{"formula": "HfWSi", "sg": "Pnma", "xc": "PET-OMat-S (machine-learned potential)", "conventional cell volume (12 atoms) [Å³]": 200.0}
{"formula": "ZnSiS3", "sg": "C2/m", "xc": "HSE06 hybrid DFT", "conventional cell volume (Z = 4) [Å³]": 473.0}
{"formula": "Al3SiP2ON7", "sg": "Pm", "xc": "r2SCAN meta-GGA", "conventional cell volume (Z = 1) [Å³]": 150.6}
{"formula": "HgCu2O3", "sg": "C2/c", "xc": "r2SCAN meta-GGA", "conventional cell volume (24 atoms) [Å³]": 291.6}
{"formula": "LiZrPdAl", "sg": "F-43m", "xc": "rMS-RPBEl", "conventional cell volume [Å³]": 256.3, "number of formula units Z": 4}
{"formula": "V2MgSe4", "sg": "C2/m", "xc": "SevenNet-l3i5 (machine-learned potential)", "conventional cell volume [Å³]": 271.9, "number of formula units Z": 2, "volume per atom [Å³]": 19.42}
{"formula": "NdCrO3", "sg": "Pnma", "xc": "r2SCAN meta-GGA", "conventional cell volume [Å³]": 230.0, "number of formula units Z": 4, "volume per atom [Å³]": 11.50}
{"formula": "thortveitite-type dimanganese diphosphate", "xc": "PBE0", "conventional cell volume (Z = 2) [Å³]": 254.1}
{"formula": "weberite-type TaSm3O7", "sg": "C2221", "xc": "r2SCAN meta-GGA", "conventional cell volume [Å³]": 623.0, "number of atoms in the cell": 44}
{"formula": "TlAs", "sg": "F-43m", "xc": "r2SCAN meta-GGA", "conventional cell volume (Z = 4) [Å³]": 246.1}
{"formula": "MgFe4Ag3O8", "sg": "C2/m", "xc": "PBE+U", "conventional cell volume (Z = 2) [Å³]": 369.0}
{"formula": "Mo2InCuO8", "sg": "C2/m", "xc": "r2SCAN meta-GGA", "conventional cell volume (48 atoms) [Å³]": 804.0}
{"formula": "FeTa7", "sg": "Im-3m", "xc": "HSE12s", "conventional cell volume (16 atoms) [Å³]": 274.9}
{"formula": "HfFeH", "sg": "Pmma", "xc": "rVV10", "conventional cell volume (6 atoms) [Å³]": 68.72}
{"formula": "Pu2O2BrCl", "sg": "P4mm", "xc": "r2SCAN+rVV10", "conventional cell volume [Å³]": 114.3, "number of formula units Z": 1}
{"formula": "BaTeO3", "sg": "P21/m", "xc": "HSEsol", "conventional cell volume [Å³]": 180.2, "number of formula units Z": 2}
{"formula": "Mo5S7SeTe2", "sg": "Cm", "xc": "r2SCAN+D3(BJ)", "conventional cell volume [Å³]": 593.3, "number of formula units Z": 2}
{"formula": "barium metaniobate", "sg": "Pbam", "xc": "HSE06 hybrid DFT", "conventional cell volume (Z = 2) [Å³]": 248.8}
{"formula": "diniobium pentoxide", "sg": "Cmmm", "xc": "GGA-PBE", "conventional cell volume (Z = 2) [Å³]": 197.6}
{"formula": "Tl6TeO6", "sg": "R-3", "xc": "r2SCAN meta-GGA", "conventional cell volume (hexagonal axes, 39 atoms) [Å³]": 760.1, "volume per atom [Å³]": 19.49}
{"formula": "MoTiGeSi3", "sg": "C2", "xc": "GGA-PBEsol", "conventional cell volume [Å³]": 166.9, "number of atoms in the cell": 12}
{"formula": "HfSn3O8", "sg": "Immm", "xc": "GGA-PBE", "conventional cell volume [Å³]": 304.2, "number of atoms in the cell": 24}
{"formula": "Bi2Al9Sb9", "sg": "R3m", "xc": "r2SCAN meta-GGA", "conventional cell volume (hexagonal axes) [Å³]": 1810, "number of atoms in the cell": 60, "volume per atom [Å³]": 30.17}
{"formula": "BiSbSe2Te", "sg": "R-3m", "xc": "rev-vdW-DF2", "conventional cell volume (hexagonal axes) [Å³]": 896.4, "number of atoms in the cell": 30, "volume per atom [Å³]": 29.88}
{"formula": "PtPdSc", "sg": "P63/mmc", "xc": "r2SCAN meta-GGA", "conventional cell volume [Å³]": 98.04, "number of formula units Z": 2}
{"formula": "NiTi2", "sg": "I4/mmm", "xc": "HISS", "conventional cell volume [Å³]": 85.66, "number of formula units Z": 2, "volume per atom [Å³]": 14.28}
{"formula": "Ti2PtAl3", "sg": "Cmmm", "xc": "GGA-PBEsol", "conventional cell volume [Å³]": 182.4, "number of formula units Z": 2, "volume per atom [Å³]": 15.20}
{"formula": "Al6Cu2CoMn3", "sg": "P4/mmm", "xc": "GGA-PBEsol", "conventional cell volume (12 atoms) [Å³]": 150.3}
{"formula": "Ba2ZnMg", "sg": "Imm2", "xc": "GGA-PBEsol", "conventional cell volume [Å³]": 272.7, "number of atoms in the cell": 8}
{"formula": "NpCu2Ba2Se5", "sg": "C2/m", "xc": "r2SCAN+rVV10", "conventional cell volume [Å³]": 514.4, "number of formula units Z": 2}
{"formula": "Au2CdSnSeTe3", "sg": "Cm", "xc": "AM05", "conventional cell volume [Å³]": 501.1, "number of atoms in the cell": 16}
{"formula": "IrV3Zr2", "sg": "R-3m", "xc": "r2SCAN meta-GGA", "conventional cell volume (hexagonal axes, Z = 3) [Å³]": 297.1, "volume per atom [Å³]": 16.51}